Compound & Symmetry & Functional & Remark & Result \\
\hline
Li2NiPbO4 & P2/m & CHGNet 0.3.0 (machine-learned potential) & - & volume of the unit cell 86.29 Å³; number of formula units Z 1 \\
Fe$_{2}$Co & Cmmm, no. 65 & HISS & - & volume of the unit cell 143.9 Å³; number of atoms in the cell 12 \\
SnGe3Te4 & Pmmm & DFT-PBEsol & - & volume of the unit cell 216.9 Å³; number of formula units Z 1 \\
Hg$_{4}$TeS$_{3}$ & P$\bar{4}$3m, no. 215 & DFT-r2SCAN & - & volume of the unit cell 227.1 Å³; number of formula units Z 1 \\
C$_{4}$H$_{7}$BrINTe$_{2}$ & Cc, no. 9 & PET-OMat-S (machine-learned potential) & - & volume of the unit cell 1178 Å³; number of formula units Z 4 \\
C5H5ClISb & P21/m & rVV10 & - & volume of the unit cell 438.8 Å³; number of atoms in the cell 26; volume per atom 16.88 Å³ \\
InSe (indium monoselenide) & I4/mmm, no. 139 & r2SCAN+D4 & - & volume of the unit cell 197.9 Å³; number of formula units Z 4 \\
La$_{2}$Co$_{3}$AgSi$_{4}$ & C222, no. 21 & DFT-r2SCAN & - & volume of the unit cell 342.2 Å³; number of formula units Z 2 \\
PtSn$_{4}$ & Ccce, no. 68 & rev-vdW-DF2 & - & volume of the unit cell (20 atoms) 483.8 Å³ \\
Mo$_{2}$Si$_{3}$C$_{5}$ & Imm2, no. 44 & DFT-r2SCAN & - & volume of the unit cell 229.5 Å³; number of atoms in the cell 20 \\
Ba$_{2}$P$_{2}$TeO$_{9}$ & P$\bar{1}$, no. 2 & DFT-r2SCAN & - & volume of the unit cell (28 atoms) 430.9 Å³; volume per atom 15.39 Å³ \\
L10 VPt & - & LAK & - & volume of the unit cell (2 atoms) 28.80 Å³ \\
TaV2S5Se & P3m1 & rVV10 & - & volume of the unit cell (9 atoms) 171.4 Å³ \\
ordered NiGe$_{0.25}$Si$_{0.75}$ & Pm, no. 6 & DFT-PBE & - & volume of the unit cell 100.8 Å³; number of atoms in the cell 8; volume per atom 12.60 Å³ \\
LiSc$_{2}$O$_{3}$ & Immm, no. 71 & DFT-r2SCAN & - & volume of the unit cell 123.1 Å³; number of formula units Z 2 \\
BaAl$_{2}$S$_{4}$ (barium thioaluminate) & Cccm, no. 66 & DFT-PBE & - & volume of the unit cell 734.4 Å³; number of formula units Z 4 \\
Rb$_{2}$LiCoF$_{6}$ & P$\bar{1}$, no. 2 & r2SCAN+U & - & volume of the unit cell 281.4 Å³; number of formula units Z 2 \\
Sn$_{2}$SiN$_{4}$ & P2$_{1}$/m, no. 11 & PET-MAD-S 1.6 (machine-learned potential) & - & volume of the unit cell (14 atoms) 202.3 Å³ \\
ordered CdSn$_{0.5}$Si$_{0.5}$As$_{2}$ & Fmm2, no. 42 & DFT-r2SCAN & - & volume of the unit cell (32 atoms) 835.9 Å³ \\
Y$_{2}$SeO$_{5}$ & Aem2, no. 39 & HSE06+D3(BJ) & - & volume of the unit cell 893.0 Å³; number of atoms in the cell 64 \\
Pb$_{2}$CGe & P$\bar{4}$m2, no. 115 & optB88-vdW & - & volume of the unit cell (8 atoms) 213.6 Å³ \\
CuInSn & P4/nmm, no. 129 & PET-OMat-S (machine-learned potential) & - & volume of the unit cell (Z = 2) 133.1 Å³ \\
ordered Mg$_{0.75}$Cd$_{0.25}$O & C2/m, no. 12 & MACE-MPA-0 (machine-learned potential) & - & volume of the unit cell (16 atoms) 170.8 Å³ \\
LiAsF$_{6}$ (lithium hexafluoroarsenate) & R$\bar{3}$, no. 148 & PET-OMat-S (machine-learned potential) & - & volume of the unit cell (hexagonal axes, 24 atoms) 303.6 Å³; volume per atom 12.65 Å³ \\
BaPtO₃ & #63 & DFT (LDA) & - & volume of the unit cell 262.8 Å³; number of atoms in the cell 20; volume per atom 13.14 Å³ \\
CdZnSeTe & Pmm2 & Stillinger-Weber (force field) & - & volume of the unit cell 112.0 Å³; number of atoms in the cell 4 \\
ordered Sn$_{0.5}$Ge$_{0.5}$Te & R3m, no. 160 & DFT-r2SCAN & - & volume of the unit cell (hexagonal axes) 394.9 Å³; number of atoms in the cell 12; volume per atom 32.91 Å³ \\
Ba$_{3}$AlSnF$_{5}$ & R3m, no. 160 & DFT-r2SCAN & - & volume of the unit cell (hexagonal axes) 668.1 Å³; number of atoms in the cell 30 \\
MgZn$_{2}$As$_{2}$ & P$\bar{3}$m1, no. 164 & DFT-HSE06 & - & volume of the unit cell (5 atoms) 96.33 Å³ \\
GdZr$_{6}$TaO$_{16}$ & I$\bar{4}$m2, no. 119 & DFT-r2SCAN & - & volume of the unit cell (Z = 2) 549.6 Å³ \\
TiCo$_{3}$Al$_{2}$ & P4/mmm, no. 123 & DFT-r2SCAN & doubtful & volume of the unit cell (Z = 1) 71.97 Å³ \\
FeCo$_{5}$ & P$\bar{6}$2m, no. 189 & MACE-MPA-0 (machine-learned potential) & - & volume of the unit cell (6 atoms) 66.89 Å³ \\